Computed values

Task: estimate the DFT-HSE06 result for NaIn2F7 (space group No. 65).
Answer: calculated minimum direct band gap 6.10 eV and calculated E_g^SOC 6.05 eV

Task: estimate the DFT-r2SCAN result for Sc2ZrInO (space group P4/mmm).
Answer: formation energy from the elements -1.49 eV per atom

Task: estimate the DFT-r2SCAN result for Zr3Co4Si4 (space group No. 139).
Answer: formation energy from the elements -0.77 eV per atom

Task: estimate the r2SCAN+U shifted to the HSE06 gap result for Mn3Fe2V(PO4)6 (space group No. 1).
Answer: index of refraction at 7° to the b-axis for a wavelength of 589 nm 2.02, 589 nm refractive index along an indicatrix axis inclined at 7° to a 2.07 and refractive index at 589 nm approximately along c* 2.16

Task: estimate the DFT-r2SCAN result for Y2ScAs3 (space group No. 164).
Answer: average Y Bader charge 1.82 e, average Sc Bader charge 1.70 e and average As Bader charge -1.78 e

Q: What does r2SCAN + SOC give for Mn3RhP2 (space group No. 26)?
A: The magnetic polarization J (spin only) is 0.63 T.

Task: estimate the DFT-r2SCAN result for PbP (space group No. 225).
Answer: average volume per atom 24.0 Å3/atom

Q: What does r2SCAN+rVV10 give for MgHg3O4 (space group C2)?
A: The calculated density is 10.04 g/cc, the ΔE vs. competing phases is 42 meV/atom and the energy of cohesion is 2.98 eV per atom.

Q: What does r2SCAN+D4 give for the C12TeF10(010) surface (space group No. 4)?
A: The surface formation energy is 0.12 J/m².

Q: What does DFT-r2SCAN give for LaY2Ni (space group No. 63)?
A: The avg. Bader vol. (La) is 32.4 Å3, the avg. Bader vol. (Y) is 25.2 Å3 and the avg. Bader vol. (Ni) is 30.5 Å3.

Task: estimate the r2SCAN+rVV10 result for KCuUSe3 (space group Cmcm).
Answer: formation energy from the elements -1.31 eV per atom

Q: What does rev-vdW-DF2 give for BaAu2SnTe4 (space group No. 23)?
A: The lowest optical phonon frequency at Γ (imaginary shown as negative) is 17.60 cm-1.

Q: What does DFT-r2SCAN give for PtSO4 (space group No. 84)?
A: The calculated minimum direct band gap is 2.89 eV and the calculated E_g^SOC is 2.48 eV.

Task: estimate the DFT-r2SCAN result for the V3MoN4(11-21) surface (space group No. 187).
Answer: surface formation energy 2.94 J/m²

Q: What does DFT-r2SCAN give for the (001) surface of Ag2Se (space group P212121) (ending in Se over Ag)?
A: The tensile surface stress τ averaged over in-plane directions is -0.3 N/m.

Q: What does DFT-PBEsol give for ordered Hf0.5Zr0.5Ga (space group No. 38)?
A: The lowest optical phonon frequency at Γ (imaginary shown as negative) is 99.77 cm-1, the electron-phonon coupling parameter is 0.298 and the electron mean free path at 300 K is 6.383 nm.

Q: What does DFT-HSE06 give for SrICl (space group No. 11)?
A: The calculated minimum direct band gap is 5.39 eV, the calculated E_g^SOC is 5.06 eV and the calculated minimum direct band gap with spin-orbit coupling is 5.07 eV.

Task: estimate the DFT-PBEsol result for MgScIrPt (space group F-43m).
Answer: lowest optical phonon frequency at Γ (imaginary shown as negative) 123.0 cm-1, electron-phonon coupling parameter 0.080 and electron mean free path at 300 K 35.00 nm

Task: estimate the r2SCAN+U result for BaFe(BO3)2 (space group P-1).
Answer: C44 31.3 GPa, C55 30.6 GPa, C66 68.0 GPa, C14 -17.2 GPa, C15 20.8 GPa and C16 -12.5 GPa

Task: estimate the DFT-r2SCAN result for HfFeZn2 (space group No. 63).
Answer: nearest-neighbour Zn–Zn distance 2.43 Å, shortest Fe–Zn bond length 2.46 Å and shortest Hf–Fe bond length 2.73 Å

Q: What does DFT-r2SCAN give for Cu2NiSi (space group No. 119)?
A: The ε_2 at 3 eV excluding the intraband (Drude) term is 11 and the ε_2 at 5 eV excluding the intraband (Drude) term is 7.5.

Task: estimate the r2SCAN with HSE06 band edges result for O vacancy in Li2Ti6O13 (space group C2/m) (site 4i at 0.16 0 0.9, in the growth that favours it most) (remark: further charges may be stable).
Answer: formation energy at the VBM for charge state +2 -5.52 eV and formation energy at the VBM for charge state +1 -1.80 eV

Task: estimate the DFT-r2SCAN result for ordered Sr0.8Ca0.2 (space group No. 166).
Answer: total magnetic moment per atom 0.13 μB per atom

Q: What does DFT-PBEsol give for BaSrCu3O5 (space group No. 38)?
A: The bulk modulus B is 108 GPa.